Computed values

compound, symmetry, system, theory, remark, result
orthorhombic BAl3P3As, Pmm2, -, HSE06 hybrid DFT, -, conduction-band effective mass 0.37 m₀
rhombohedral SrLa4Y3Te8, R-3m, -, r2SCAN+rVV10, -, nearest-neighbour Y–Te distance 3.10 Å; nearest-neighbour Sr–Te distance 3.17 Å; nearest-neighbour La–Te distance 3.19 Å
trigonal Mg2CdZnO4, P3m1, +2.4% biaxial strain in the (0001) plane, rSCAN, -, calculated VBM–CBM gap 1.24 eV
cubic BaSr3O4, Pm-3m, -, "a calculation of effective masses (r2SCAN on HSE06's structure, without spin-orbit coupling)", -, electron density-of-states effective mass 1.20 m₀; DOS effective mass md* for holes 5.80 m₀; average effective mass of holes 0.93 m₀; minimum CB to CB+1 separation ΔE_min around the CBM 0.00 eV; minimum directional electron effective mass 0.52 m₀; heaviest principal electron mass 0.52 m₀
NbCuIn2, P4/mmm, -, r2SCAN meta-GGA, -, Nb 4d partial density of states at the Fermi level per eV per Nb atom 0.63; Cu 3d partial density of states at the Fermi level per eV per Cu atom 0.056; In 5s partial density of states at the Fermi level per eV per In atom 0.005; In 5p partial density of states at the Fermi level per eV per In atom 0.084
tetragonal AlW4, I4/m, -, SG4, -, volume 15.5 Å³ per atom
tetragonal TaSn2, I4/mcm, -, optB88-vdW, -, average DOS within approximately ±0.2 eV of the Fermi level 0.591 states/eV per atom
K6OSeS, P-3m1, 2 + 2 superlattice, MACE-MPA-0 (machine-learned potential), -, Voigt–Reuss–Hill shear modulus 12.44 GPa; aggregate Young's modulus Y (VRH) 31.08 GPa; C11 36.21 GPa; C12 9.67 GPa; C13 14.78 GPa; C33 34.81 GPa
triclinic C24H24N4O4Si, P-1, -, r2SCAN+rVV10, -, conduction-band effective mass 9.20 m₀
rhombohedral zinc metagermanate, R32, -, DFT (PBEsol), -, bulk modulus B0 199 GPa
tetragonal CdHfN2, I-42d, -, MACE-MPA-0+D3(BJ) (machine-learned potential), -, lowest Γ-point phonon frequency excluding acoustic modes (imaginary reported as negative) 85.86 cm⁻¹
(0 0 1)-oriented orthorhombic BaPd2Si2 surface, Cmcm, a half layer of Ba termination above Si, r2SCAN meta-GGA, -, workfunction 1.22 eV
MnFeAl4, P4/mmm, -, r2SCAN meta-GGA, -, density of electronic states at εF 0.21 per eV per atom
rhombohedral NiCu2P, R3m, -, r2SCAN meta-GGA, -, ρλ along the worst axis 28.6 ×10⁻¹⁶ Ω m²
monoclinic BaMoN3, C2/m, -, r2SCAN meta-GGA, -, static εr 34.5
Ni (111)/Ta-ended Ta2N (10−11) interface, -, -, r2SCAN+rVV10, this method failed its lab check, W_sep 4.83 J/m^2; W_adh (upper limit 2 × metal surface energy) 4.83 J/m^2; θc 17 degrees
tetragonal Ba2Sr2P2O, I4/mmm, -1% biaxial strain in the (001) plane, HSE06 hybrid DFT, without LO-TO splitting, highest phonon wavenumber at q = 0 (without LO–TO splitting) 357 cm⁻¹
hexagonal BaAgSb (0001) grown on SiO2 (101) [P41212], -, -, r2SCAN+rVV10, -, smallest cross-interface atomic separation 2.43 Å; interfacial dipole -5.48 eV
tetragonal Ga3Al2N2P3, I-4m2, -, r2SCAN meta-GGA, -, lowest Γ-point phonon frequency excluding acoustic modes (imaginary reported as negative) 89.46 cm⁻¹; lattice thermal conductivity (κxx + κyy + κzz)/3 at 300 K 27.99 W/m-K; lattice thermal conductivity perpendicular to the c axis at 300 K 32.32 W/m-K; directionally averaged lattice thermal conductivity at 300 K without isotope scattering 28.70 W/m-K
orthorhombic BaNdAgS3, Cmcm, -, r2SCAN+rVV10, 4f levels left out, hull distance 0.0 meV atom⁻¹; density 5.34 g/cm^3
tetragonal CaInSb, I4/mmm, -, r2SCAN+rVV10, -, main component Vzz of the EFG tensor at Ca 1.61 ×10²¹ V/m²; EFG asymmetry parameter η at the Ca site 0.00; magnitude of e²qQ/h at the Ca site 1.59 MHz; position of the highest-frequency peak in the calcium NQR spectrum 0.341 MHz; main component Vzz of the EFG tensor at In -4.78 ×10²¹ V/m²; EFG asymmetry parameter η at the In site 0.44
Cs2NaCo(CN)6, P21/c, "(10-1) surface, ending in N over N, C and C", r2SCAN meta-GGA, -, γ_surf 0.25 J/m^2
tetragonal CaFeRhP2, I-4m2, -, r2SCAN meta-GGA, -, calculated VBM–CBM gap 0.00 eV
tetragonal ScPt2In, P4/mmm, -, r2SCAN meta-GGA, -, average DOS within approximately ±0.2 eV of the Fermi level 0.406 states/eV per atom; average Fermi velocity 6.058 10⁵ m/s
tetragonal NdSF, P4/nmm, N atom occupying a S lattice site, r2SCAN with HSE06 band edges, further charges may be stable, zero-phonon transition energy for hole capture by the q = -1 defect 1.21 eV; classical barrier for nonradiative hole capture in charge state -1 0.01 eV
monoclinic Co2Pd3Ni3, Pm, -, EAM (force field), without LO-TO splitting, highest phonon wavenumber at q = 0 (without LO–TO splitting) 262 cm⁻¹
cubic PdAu2In, Fm-3m, -, PET-OMAD-S (machine-learned potential), -, lowest Γ-point phonon frequency excluding acoustic modes (imaginary reported as negative) 92.14 cm⁻¹
Ni2NbBO6, Pnma, -, HSE06 hybrid DFT, -, ion-clamped dielectric constant 4.31; refractive index 2.08; birefringence magnitude 0.073; electronic zero-frequency reflectivity R(0) 0.122; electronic polarizability 12.3 Å³ per formula unit
monoclinic MnBO3, P21/m, -, r2SCAN+U shifted to the HSE06 gap, -, refractive index n at 34° from [100] (λ = 589 nm) 1.92; RI at 589 nm (along b) 2.19; RI at 589 nm (17° from the c axis) 2.24
orthorhombic Be2Cd3STe4, Imm2, at 4 GPa, r2SCAN+SOC, -, calculated Eg^dir 1.525 eV
monoclinic AuAlTe, C2/m, -, r2SCAN+rVV10, -, 400–700 nm absorption cross section per volume of a sphere in water in the small-particle limit 8.2 μm²/μm³; 700–1350 nm absorption cross section per volume of a sphere in water in the small-particle limit 1.8 μm²/μm³
P-3m1 MgBr2(0001) on Fm-3m SrO(100), -, -, r2SCAN+rVV10, -, W_sep 0.24 J/m^2; smallest cross-interface atomic separation 3.40 Å; interfacial dipole -0.18 eV